Computed values

r²SCAN+DMFT at 600 K with a fixed double counting, paramagnetic, with an assumed rate for phonons gives CuAu-I-type PdMn (double counting: fixed, bands: r2scan, kelvin: 600) a DMFT-calculated specific electrical resistance at 600 K of 115 μΩ·cm and a DMFT Seebeck coefficient at 600 K of 23.9 uV/K.

r²SCAN+DMFT at 600 K with a fixed double counting, paramagnetic, with an assumed rate for phonons gives tetragonal Ga5RuMn4 [P4/mmm, #123] a DMFT-calculated specific electrical resistance at 600 K of 164 μΩ·cm and a DMFT Seebeck coefficient at 600 K of 4.2 uV/K.